r2SCAN+rVV10 gives a-GeTeSe (atomic ratio Ge:Te:Se = 14:78:8) (remark: a learned potential made the glass; its conductivities tend to be high) a 300 K min. thermal conductivity (Cahill-Pohl) of 0.22 W/(m·K), a glass-limit thermal conductivity from Cahill's formula for T ≫ Θ$_D$ of 0.23 W/(m·K), a v$_L$ of 2.13 km/s and a shear wave velocity of 1.15 km/s.
r2SCAN+rVV10 predicts that a-La$_{24.4}$Al$_{15.6}$O$_{60}$ (remark: a learned potential made the glass) has a 300 K min. thermal conductivity (Cahill-Pohl) of 0.81 W/(m·K), a glass-limit thermal conductivity from Cahill's formula for T ≫ Θ$_D$ of 0.89 W/(m·K), a v$_L$ of 4.85 km/s and a shear wave velocity of 2.42 km/s.
r2SCAN+rVV10 gives amorphous Hf58Si42 oxide (remark: a learned potential made the glass) a 300 K min. thermal conductivity (Cahill-Pohl) of 0.91 W/(m·K), a glass-limit thermal conductivity from Cahill's formula for T ≫ Θ$_D$ of 1.0 W/(m·K), a v$_L$ of 4.80 km/s and a shear wave velocity of 2.61 km/s.
r2SCAN+rVV10 predicts that amorphous Si57B43 at 2.171 g/cm³ (remark: a learned potential made the glass) has a 300 K min. thermal conductivity (Cahill-Pohl) of 1.2 W/(m·K), a glass-limit thermal conductivity from Cahill's formula for T ≫ Θ$_D$ of 1.6 W/(m·K), a v$_L$ of 8.16 km/s and a shear wave velocity of 4.95 km/s.
r2SCAN+rVV10 gives a-SiC$_3$N$_{0.762}$ (mass density 2.196 g cm⁻³) (remark: a learned potential made the glass) a 300 K min. thermal conductivity (Cahill-Pohl) of 1.5 W/(m·K), a glass-limit thermal conductivity from Cahill's formula for T ≫ Θ$_D$ of 2.3 W/(m·K), a v$_L$ of 9.79 km/s and a shear wave velocity of 5.77 km/s.
r2SCAN+rVV10 gives a-Hf–Y–Mg–O–N (24.8 at.% Hf, 8 at.% Y, 7.2 at.% Mg, 42 at.% O and 18 at.% N) (remark: a learned potential made the glass) a 300 K min. thermal conductivity (Cahill-Pohl) of 0.95 W/(m·K), a glass-limit thermal conductivity from Cahill's formula for T ≫ Θ$_D$ of 1.1 W/(m·K), a v$_L$ of 5.10 km/s and a shear wave velocity of 2.72 km/s.
r2SCAN+rVV10 gives a-SiC:H (31 at.% Si, 60 at.% C and 9 at.% H, mass density 2.423 g cm⁻³) (remark: a learned potential made the glass) a 300 K min. thermal conductivity (Cahill-Pohl) of 1.6 W/(m·K), a glass-limit thermal conductivity from Cahill's formula for T ≫ Θ$_D$ of 2.4 W/(m·K), a v$_L$ of 9.74 km/s and a shear wave velocity of 5.76 km/s.
r2SCAN+rVV10 gives a-Hf$_{20.1}$La$_{15.8}$O$_{64}$ (remark: a learned potential made the glass) a 300 K min. thermal conductivity (Cahill-Pohl) of 0.77 W/(m·K), a glass-limit thermal conductivity from Cahill's formula for T ≫ Θ$_D$ of 0.83 W/(m·K), a v$_L$ of 4.32 km/s and a shear wave velocity of 2.24 km/s.
r2SCAN+rVV10 gives a-GeAsSe (atomic ratio Ge:As:Se = 29:38:33) (remark: a learned potential made the glass; its conductivities tend to be high) a 300 K min. thermal conductivity (Cahill-Pohl) of 0.38 W/(m·K), a glass-limit thermal conductivity from Cahill's formula for T ≫ Θ$_D$ of 0.39 W/(m·K), a v$_L$ of 2.92 km/s and a shear wave velocity of 1.64 km/s.